Computed values

According to Boltzmann transport with scattering in proportion to the density of states (r2SCAN's bands fitted to HSE06's, with spin-orbit coupling), stannite CuZn2InSe4 (temperature: 600, bands: hse06, doping: 21) has a Seebeck coefficient at 600 K and a hole concentration of 10²¹ cm⁻³ with a scattering rate proportional to the density of states of 48 μV K⁻¹. At the r2SCAN+rVV10 level, Y10IrSb5 (space group Pmc21) shows an Y 4d partial density of states at the Fermi level per eV per Y atom of 0.76, an Ir 5d partial density of states at the Fermi level per eV per Ir atom of 0.19, a Sb 5s partial density of states at the Fermi level per eV per Sb atom of 0.009 and a Sb 5p partial density of states at the Fermi level per eV per Sb atom of 0.098. At the hybrid DFT (HSE06) level, CaAcOsO6 (space group P312) shows a largest sphere-integrated Os moment magnitude of 0.44 μB. At the PET-OMAD-S (machine-learned potential) level, V3Zn6Al2Ga (space group C2/m) (at 2 GPa) shows a lowest ω_opt(Γ) (< 0 if imaginary) of 119.3 cm⁻¹. According to DFT (r2SCAN), Nb2Ru3Pd3 (space group Pmmm) has a volume of 14.8 Å^3/atom. At the DFT (r2SCAN) level, MgInGaS4 (space group Imma) shows an E_hull of 36 meV atom⁻¹, a cohesive energy of 3.71 eV/atom and a ρ of 3.89 g/cm³. According to DFT (r2SCAN), YMnCoB2 (space group I-4m2) has a plasma frequency ω_p of 3.96 eV, an rms band velocity at the Fermi level of 4.59 ×10⁵ m/s, a product of resistivity and mean free path of 15.2 ×10⁻¹⁶ Ω m² and a charge-current spin polarization P_j of 36 %. According to DFT (r2SCAN), Hf4AlC3 (space group P63/mmc) has a wavenumber shift per unit pressure of the highest-lying mode of 3.7 cm-1/GPa, a Grüneisen constant of the highest-frequency vibration of 1.01, a min. Grüneisen γ (modes ≥ 50 cm-1) of 0.8 and a B of 177 GPa.